Calculated properties

We ran GGA-PBEsol on MnInF<sub>3</sub> in No. 12 (remark: not the ground state; doubtful: it relaxed to a cell whose proportions differ from the given one's by over 8%) and found that its lowest optical phonon at the zone centre (negative if imaginary) is 18.35 cm⁻¹.
When tellurium(IV) oxide in No. 5 (at p = 1.5 GPa) is calculated with r²SCAN (remark: doubtful: it relaxed to a cell whose proportions differ from the given one's by over 8%), the lowest optical phonon at the zone centre (negative if imaginary) is 113.2 cm⁻¹.
When Sr2TaNbF14 in Pm (+1.5% biaxial strain in the (001) plane) is calculated with GGA-PBEsol, the lowest optical phonon at the zone centre (negative if imaginary) is 55.59 cm⁻¹, the mean electronic relative permittivity is 2.534 and the long-wavelength refractive index (mean over directions) is 1.592.
We ran HSE on Ni<sub>2</sub>SrB<sub>2</sub>N in No. 139 and found that its lowest optical phonon at the zone centre (negative if imaginary) is 160.0 cm⁻¹.
We ran DFT-LDA on PbHgSe2 in R3m and found that its lowest optical phonon at the zone centre (negative if imaginary) is 17.38 cm⁻¹.
When TiAu4 in I4/m is calculated with r²SCAN, the lowest optical phonon at the zone centre (negative if imaginary) is 65.54 cm⁻¹.
We ran r²SCAN on Hf<sub>2</sub>N<sub>2</sub>Se in No. 194 (+0.75% (0001) biaxial strain) and found that its lowest optical phonon at the zone centre (negative if imaginary) is 51.25 cm⁻¹.
We ran HSE12 on Ga<sub>2</sub>CaS<sub>2</sub>Se<sub>2</sub> in No. 66 (fixed SrGa<sub>2</sub>S<sub>2</sub>Se<sub>2</sub> cell) and found that its lowest optical phonon at the zone centre (negative if imaginary) is 40.52 cm⁻¹.
We ran PET-MAD-S 1.6 (machine-learned potential) on Sr<sub>3</sub>SSe<sub>2</sub> in No. 164 (+1% axial strain along [1-100] at fixed cross-section) and found that its lowest optical phonon at the zone centre (negative if imaginary) is 76.55 cm⁻¹.
We ran GGA-PBEsol on Cu3Ga in I4/mmm and found that its lowest optical phonon at the zone centre (negative if imaginary) is 145.0 cm⁻¹.
When H<sub>2</sub>InBr<sub>5</sub> in No. 1 is calculated with rVV10, the lowest optical phonon at the zone centre (negative if imaginary) is 36.77 cm⁻¹.
We ran r²SCAN on Zn<sub>3</sub>MgNa<sub>2</sub>Rb<sub>2</sub>As<sub>4</sub> in No. 42 (at p = 1.5 GPa) and found that its lowest optical phonon at the zone centre (negative if imaginary) is 74.25 cm⁻¹.
We ran r²SCAN on Cs₄ZnSb₂ in R3̄m (keeping the Fr₄ZnSb₂ lattice) and found that its lowest optical phonon at the zone centre (negative if imaginary) is 20.50 cm⁻¹.
We ran r²SCAN on Hg<sub>2</sub>GeO<sub>4</sub> in No. 70 and found that its lowest optical phonon at the zone centre (negative if imaginary) is 48.71 cm⁻¹, its mean lattice thermal conductivity at 300 K is 2.752 W/(m K) and its mean lattice thermal conductivity at 300 K with a single isotope of each element is 2.762 W/(m K).
When Ga<sub>2</sub>Ir<sub>2</sub>YMg in No. 164 is calculated with GGA-PBEsol, the lowest optical phonon at the zone centre (negative if imaginary) is 66.29 cm⁻¹.
When Cr<sub>2</sub>O in No. 164 is calculated with r²SCAN (remark: not the ground state; doubtful), the lowest optical phonon at the zone centre (negative if imaginary) is -61.57 cm⁻¹.